Co2InZr2 (201) surface [P4/mbm] by r²SCAN => work function 4.00 eV
calcite-type BInO3, beryllium replacing boron (Be_B), under the most favorable growth conditions for the defect by r2SCAN with HSE06 band edges (remark: further charges may be stable) => formation energy with Fermi level in mid gap 1.41 eV
Ru contact on InAlP2(001) by r²SCAN => interface energy 0.822 J/m²
Ta3W4 [I4/mmm] by r²SCAN => resistivity times mean free path along worst axis 12.1 ×10⁻¹⁶ Ω m²
LiS2Sm [P4/mmm] by HSE => net moment 1.25 μB/atom
ordered Na0.5Li0.5BeAs [P-3m1], neutral beryllium self-interstitial (Be_i), periodic cell with 54 atoms by r2SCAN+D3(BJ) (remark: doubtful: the moment doesn't fit the electron count, so bands are partly filled on this k-mesh) => net spin moment of the cell 1.25 μB, largest spin moment on one atom 0.175 μB
C3H5N13O2 [C2/c] by r2SCAN+rVV10 => energy above hull 453 meV/atom, cohesive energy 4.37 eV/atom, density 1.91 g/cm³
Ba3ZnO4 [R-3c], at 300 K by r²SCAN => cubic forces at classical thermal displacements percent of harmonic 22, four phonon percent of heat carrying phonons scattering 10, tunnelling percent of conductivity 22
Ni2PtRh6 [C2/m] by r²SCAN => field gradient Vzz (Ni) 1.00 ×10²¹ V/m², quadrupole coupling size (Ni) 3.91 MHz, highest NQR line (Ni) 1.97 MHz
amorphous SiO2-PbO (molar ratio 66.7:33.3) by r2SCAN+rVV10 (remark: a learned potential made the glass) => mean Born charge (O) -1.86 e, mean Born charge (Pb) 2.70 e, mean Born charge (Si) 3.33 e
CaS3Sn [Pnma] by HSE06+D3 => calculated least direct gap 1.90 eV, calculated band gap with spin-orbit coupling 1.51 eV, density 4.16 g/cm³, energy above competing phases 31 meV/atom; vs expt.: CaS3Sn (orthorhombic, Pnma): band gap 1.72 eV (film)
AgZnZr [P4/nmm] by r²SCAN => density 8.19 g/cm³, energy above competing phases 111 meV/atom, cohesive energy 3.46 eV/atom, states at Fermi level 0.76 per eV per atom
Ba2ZnBi2 [Ibam], Zn on Bi's site, in the growth that favours it most by r2SCAN+rVV10 with HSE06 band edges => formation energy with Fermi level in mid gap 1.88 eV
Sr3GeO [Imma] by r2SCAN+rVV10 => distance to the next valence band 0.00 eV
Cu6NiZn [P4/mmm] by vdW-DF3-opt1 => density of states within about 0.4 eV of the Fermi level 0.364 states/eV per atom
C31H32BrN3O3 [P1] by r2SCAN+rVV10 => energy above hull 206 meV/atom, cohesive energy 4.93 eV/atom, density 1.47 g/cm³